We ran DFT-PBE on MgF2 (Pa-3) and found that its volume of the conventional unit cell (12 atoms) is 125.1 Å³.
When SnP3 (R-3m) is calculated with DFT-r2SCAN, the cell volume (hexagonal axes, Z = 6) is 511.0 Å³.
We ran DFT-r2SCAN on Cs₂Al₂Sb₂O₇ (P3̄m1) and found that its unit cell volume is 244.1 Å³ and its number of formula units Z is 1.
When CaCuSi (P6₃/mmc) is calculated with DFT-PBE, the cell volume (6 atoms) is 121.9 Å³ and the volume per atom is 20.32 Å³.
We ran DFT-r2SCAN on Cr₃GaN (P2₁/m) and found that its conventional cell volume (Z = 2) is 122.5 Å³.
When Al2NP (P-6m2) is calculated with optB88-vdW (remark: doubtful: it relaxed to a cell whose proportions differ from the given one's by over 8%), the conventional cell volume is 84.00 Å³, the number of formula units Z is 1 and the volume per atom is 21.00 Å³.
When GeNbCSn (R3m) is calculated with rev-vdW-DF2, the conventional cell volume (hexagonal axes, Z = 3) is 234.2 Å³ and the volume per atom is 19.52 Å³.
We ran DFT-r2SCAN on ZrSiS (P4/nmm) and found that its cell volume V (6 atoms) is 102.7 Å³.
We ran DFT-PBEsol on MnCoNiAl (F4̄3m) and found that its unit cell volume is 183.9 Å³, its number of formula units Z is 4 and its volume per atom is 11.49 Å³.
When Cd₄Pd₂GaAl (P6̄m2) is calculated with DFT-PBEsol, the unit cell volume is 144.0 Å³, the number of atoms in the cell is 8 and the volume per atom is 18.00 Å³.
When SrPtZn (Pnma) is calculated with DFT (LDA), the volume of the conventional unit cell is 244.3 Å³, the number of formula units Z is 4 and the volume per atom is 20.36 Å³.
We ran DFT-PBEsol on BaHfS₂ (R3m) and found that its volume of the conventional unit cell (hexagonal axes) is 354.9 Å³, its number of formula units Z is 3 and its volume per atom is 29.57 Å³.
When CdSn₅O₆ (Pmm2) is calculated with r2SCAN+D3(BJ), the conventional cell volume is 201.5 Å³ and the number of formula units Z is 1.
We ran DFT (LDA) on rutile TiO₂ (P4₂/mnm) and found that its unit-cell volume (Z = 2) is 60.35 Å³.
When La₃As₂P (P3̄m1) is calculated with optB88-vdW, the cell volume is 175.4 Å³, the number of formula units Z is 1 and the volume per atom is 29.23 Å³.
When Zn5HgS6 (P3m1) is calculated with DFT (LDA), the conventional cell volume is 235.2 Å³ and the number of formula units Z is 1.